First-principles data

When C14H14N4O4 [P-1] (+3% biaxial strain in the (100) plane) is calculated with DD-PBE0, the calculated band gap is 5.0 eV.
We ran DFT-HSE06 on monoclinic Na2Sr3Br8 [C2/m] and found that its calculated band gap is 5.5 eV.
We ran r2SCAN+rVV10 on ScSb3Te6 [P21/m] and found that its formation energy is -0.4 eV/atom.
We ran r2SCAN+rVV10 on orthorhombic PbEr2Se4 [Pnma] and found that its electron density of states mass is 3.1 m_e, its effective density of conduction states at 300 K is 1.4e+20 per cm³, its distance to the next conduction band is 0.00 eV, its hole mass is 1.0 m_e, its hole density of states mass is 1.4 m_e and its effective density of valence states at 300 K is 4.1e+19 per cm³.
We ran r2SCAN+SOC on orthorhombic In5S5Br [Pmn21] and found that its valence spin splitting is 12 meV and its conduction spin splitting is 14 meV.
In the lab, unstrained GaAs (cubic, F-43m) shows a band gap of 1.4 eV (298 K). We ran DFT-HSE06 on tetragonal GaAs [P42/mnm] (+3.6% (001) biaxial strain, out-of-plane dimension fixed) and found that its calculated smallest direct gap is 0.712 eV, its energy relative to the unstrained cell is 27.73 meV/atom and its mean in-plane stress, positive in tension is 4.736 GPa.
When the nitrogen interstitial (N_i) in molybdenite (MoS2) [P63/mmc] is calculated with r2SCAN+rVV10 with HSE06 band edges, the zero phonon line (electron capture at charge 0) is 0.81 eV, the relaxation energy (electron capture at charge 0) is 0.10 eV, the mean phonon energy (electron capture at charge 0) is 30 meV, the lower bound on the Huang Rhys factor (electron capture at charge 0) is 3.4, the classical barrier to nonradiative capture (electron capture at charge 0) is 1.24 eV and the emission peak if radiative (electron capture at charge 0) is 0.71 eV.
We ran r2SCAN+U+rVV10 on tetragonal Tl3Cr2Cl7 [I4/mmm] and found that its site moments (Cr) is 3.53 μB.
When triclinic Y2Te5O13 [P-1] is calculated with r2SCAN+rVV10, the vibrational free energy (50 K) is 61 meV/atom, the vibrational free energy (100 K) is 59 meV/atom, the vibrational free energy (200 K) is 47 meV/atom, the vibrational free energy (298 K) is 28 meV/atom, the vibrational free energy (600 K) is -70 meV/atom and the vibrational free energy (1000 K) is -255 meV/atom.
We ran DFT-r2SCAN on orthorhombic PtS2 [Pnma] and found that its electron mass (along b) is 0.62 m_e, its electron mass (along c) is 0.83 m_e and its electron mass (along a) is 1.9 m_e.
We ran DFT-r2SCAN on rhombohedral InP3 [R-3m] and found that its resistivity at 300 K (a) is 82 μΩ cm and its resistivity at 300 K (c) is 70 μΩ cm.
We ran DFT-r2SCAN on Pd4PtBi2 [C2/m] and found that its formation energy is -0.2 eV/atom.
We ran r2SCAN+SOC on monoclinic Rb5KH6 [C2/m] and found that its valence spin splitting is 0.00 meV, its valence spin splitting coefficient α is 0.00 eV Å, its conduction spin splitting is 0.00 meV and its conduction spin splitting coefficient α is 0.00 eV Å.
We ran DFT-r2SCAN on the (150) facet of orthorhombic Ca3La2C10 [Immm] and found that its work function is 2.5 eV.
When SrCu4TiO(PO4)4 [P4212] is calculated with DFT-r2SCAN, the distance to the next valence band of its spin is 0.00 eV.
When tetragonal Nb4Co5As5 [I-4] is calculated with DFT-r2SCAN, the electronic permittivity is 19.0, the ionic permittivity is 8.61, the refractive index is 4.36, the birefringence is 0.019, the reflectance below the gap is 0.393 and the electronic polarisability is 45.4 Å³ per formula unit.
We ran DFT-r2SCAN on a neutral Ba vacancy in Ruddlesden-Popper Ba2SnO4 [I4/mmm] (Ba-rich) and found that its formation energy is 9.1 eV.
When rhombohedral InAl(BO3)2 [R-3] is calculated with DFT-r2SCAN, the bulk modulus is 199 GPa.
We ran DFT-r2SCAN on orthorhombic CsNH2SO3 [Pnma] and found that its formation energy is -1.2 eV/atom.
When rhombohedral Cu3In4 [R-3m] is calculated with MACE-MPA-0 (machine-learned potential), the volume is 20 Å³/atom.
When hexagonal Hf3Au4Si2 [P-62m] is calculated with DFT-r2SCAN, the absorption of a small sphere in water (400 to 700 nm) is 10 μm²/μm³ and the absorption of a small sphere in water (700 to 1350 nm) is 4.3 μm²/μm³.
We ran r2SCAN+rVV10 on K3NpSb2Te6 [C2/m] and found that its field gradient Vzz (Sb) is -2.18 ×10²¹ V/m², its field gradient's asymmetry (Sb) is 0.04, its quadrupole coupling size (Sb) is 28.6 MHz and its highest NQR line (Sb) is 8.57 MHz.
We ran r2SCAN with HSE06 band edges on an aluminum-for-hafnium substitution (AlHf) in monoclinic HfO2 and found that its zero phonon line (electron capture at charge 0) is 4.53 eV, its relaxation energy (electron capture at charge 0) is 1.26 eV, its mean phonon energy (electron capture at charge 0) is 50 meV, its lower bound on the Huang Rhys factor (electron capture at charge 0) is 25.3, its classical barrier to nonradiative capture (electron capture at charge 0) is 2.12 eV and its emission peak if radiative (electron capture at charge 0) is 3.27 eV.
When Nd2Ti2O5S2 [I4/mmm] is calculated with DFT-r2SCAN, the nearest neighbours (Ti–O) is 1.79 Å, the nearest neighbours (Nd–O) is 2.51 Å and the nearest neighbours (Nd–S) is 2.86 Å.
We ran DFT-HSE06 on C on O's site next to a vacancy of O in α-quartz SiO2 [P3221] (remark: C_O–v_O(-1) has rearranged away from the named sites) and found that its binding energy (positive if they attract) (C_O(-1) + v_O(0) → C_O–v_O(-1)) is 1.72 eV.
When Rb2SbCl6 [P4/mmm] is calculated with HSEsol, the formation energy is -1.5 eV/atom.
We ran DFT-r2SCAN on orthorhombic Y12Ni5Sn [Immm] and found that its elastic constant (C44) is 23.8 GPa, its elastic constant (C55) is 26.7 GPa and its elastic constant (C66) is 21.0 GPa.
We ran DFT-r2SCAN on BaLa2MnS5 [I4/mcm] (at 300 K) and found that its frequency below which heat is carried (50%) is 39 cm-1 and its frequency below which heat is carried (90%) is 145 cm-1.
We ran DFT-r2SCAN on Mg4PtAu3 [P4/mmm] and found that its volume is 17 Å³/atom.
We ran r2SCAN+rVV10 shifted to the HSE06 gap on Ba2Cu2PuSe5 [C2/m] and found that its refractive index at long wavelengths is 3.29, its electronic permittivity is 10.8, its refractive index at 589 nm is 2.78, its birefringence at long wavelengths is 0.746, its birefringence at 589 nm is 0.366 and its onset of direct absorption at 1 per μm is 0.60 eV.
We ran r2SCAN+rVV10 on the hydrogen interstitial (H_i) in tetragonal AgIn3P2Te2 [P-4m2] (remark: may include the filling of a band) and found that its binding energy of one added H atom is -1.33 eV.
When tetragonal DyIr2Si2 [P4/nmm] is calculated with DFT-r2SCAN, the mean Bader charge (Dy) is 1.73 e, the mean Bader charge (Ir) is -2.03 e and the mean Bader charge (Si) is 1.16 e.